First-principles data

the orthorhombic BaSn$_2$Te$_3$(110) surface (No. 26) (8.2-Å-thick slab) was studied in r2SCAN+SOC (remark: doubtful: it includes the strain energy of another functional's geometry), where its surface energy γ equals 0.3 J m-2.